Computed values

r2SCAN+rVV10 gives Zr3SbS8 (R-3m) a states at the Fermi level of 0.15 per eV per atom.

r2SCAN predicts that BaAg$_2$Sn$_2$ (No. 12) has a colour CIELAB (L*) of 73, a colour CIELAB (a*) of 0.00, a colour CIELAB (b*) of -5 and a colour CIELAB (C*) of 5.

r2SCAN predicts that Ag$_2$MgInS$_4$ (No. 82) has a volume of 23.7 Å³/atom.

r2SCAN gives CsNO$_3$ (No. 144) a nearest neighbours (N–O) of 1.24 Å and a nearest neighbours (Cs–O) of 3.13 Å.